Simulation summary

formula & space group & method & remark & ΔE vs. C2/m order [meV atom⁻¹] \\
\hline
Zr$_{2}$VCo$_{2}$Cu & #1 & HSE & doubtful: it includes the strain energy of another functional's geometry & -7.070 \\